Computed values

compound & space group & functional & result \\
\hline
orthorhombic Y$_2$Rh$_2$Al & Immm & DFT (r2SCAN) & volume of the conventional unit cell (Z = 2) 200.8 Å³ \\
Zn$_2$KBSe$_3$Cl$_2$ & R32 & DFT (r2SCAN) & volume of the conventional unit cell (hexagonal axes, Z = 3) 715.4 Å³ \\
orthorhombic SmAuAs$_2$ & Cmce & DFT (r2SCAN) & volume of the conventional unit cell (Z = 8) 677.4 Å³ \\
cubic MnPb$_4$ & Im$\bar{3}$m & MACE-MPA-0 (machine-learned potential) & volume of the conventional unit cell 307.2 Å³; number of atoms in the cell 10 \\
tetragonal Ta$_8$Hg & I4/mmm & HSE12s & volume of the conventional unit cell 329.1 Å³; number of atoms in the cell 18 \\
Na₂PrTe₂F & #65 & SevenNet-0 (machine-learned potential) & volume of the conventional unit cell 383.5 Å³; number of atoms in the cell 12; volume per atom 31.96 Å³ \\
wurtzite SiGe & P63mc & PET-MAD-S 1.6 (machine-learned potential) & volume of the conventional unit cell (4 atoms) 85.63 Å³; volume per atom 21.41 Å³ \\
Bi2Hg3S2Cl8 & C2/m & optB88-vdW & volume of the conventional unit cell 816.3 Å³; number of atoms in the cell 30 \\
β-LiPb & Pm$\bar{3}$m & DFT (r2SCAN) & volume of the conventional unit cell (Z = 1) 44.67 Å³ \\
monoclinic Ge$_2$Sb$_2$SeTe$_4$ & Cm & DFT (LDA) & volume of the conventional unit cell 521.0 Å³; number of formula units Z 2 \\
triclinic CaIn$_2$PbI$_3$Br$_3$ & P1 & PET-OMat-S (machine-learned potential) & volume of the conventional unit cell 419.2 Å³; number of formula units Z 1 \\
LiFeTe2 & I-42d & DFT (r2SCAN) & volume of the conventional unit cell 471.0 Å³; number of atoms in the cell 16 \\
cubic AgPd$_3$ & Pm$\bar{3}$m & DFT (PBE) & volume of the conventional unit cell 63.53 Å³; number of formula units Z 1; volume per atom 15.88 Å³ \\
cubic Ta$_6$SnPb & F4$_1$32 & DFT (r2SCAN) & volume of the conventional unit cell 1205 Å³; number of atoms in the cell 64 \\
cubic Na$_2$O & Pn$\bar{3}$m & SevenNet-l3i5 (machine-learned potential) & volume of the conventional unit cell 130.2 Å³; number of atoms in the cell 6; volume per atom 21.70 Å³ \\
Pt2AsP3 & P21 & DFT (r2SCAN) & volume of the conventional unit cell 194.8 Å³; number of formula units Z 2 \\